Calculated properties

At the r²SCAN level, the neutral N vacancy (V_N) in monoclinic Ba1 Ce1 N3 Ti1 [P2_1/c] shows a change in net magnetic moment per vacancy of 0.99 μB.
At the r²SCAN level, a neutral N vacancy in ZnB4N4 [P-3m1] shows a change in net magnetic moment per vacancy of 0.00 μB.
According to r²SCAN, a neutral Cu vacancy in Cu2Au5In [I4/mmm] has a change in net magnetic moment per vacancy of 0.00 μB.
At the r²SCAN level, the neutral N vacancy (V_N) in triclinic N4 Sr4 Ti1 [P-1] (remark: unsure) shows a change in net magnetic moment per vacancy of 0.00 μB.
According to r²SCAN, the neutral Sr vacancy (V_Sr) in orthorhombic Ag1 Ge2 Sr1 [Pnma] has a change in net magnetic moment per vacancy of 0.00 μB.
According to r2SCAN+rVV10, the neutral Cu vacancy (V_Cu) in tetragonal Al1 Be2 Cu1 Te4 [I-42m] has a change in net magnetic moment per vacancy of 0.00 μB.